| Formula | Symmetry | Functional | Remark | Result |
|---|---|---|---|---|
| InSnTe3 | C2/m | r²SCAN+rVV10 | - | D$_{calc}$ 6.29 g/cc |
| melt-quenched amorphous Se$_{0.59}$As$_{0.36}$Ge$_{0.05}$ | - | r²SCAN+rVV10 | a learned potential made the glass | material density 4.37 g/cc |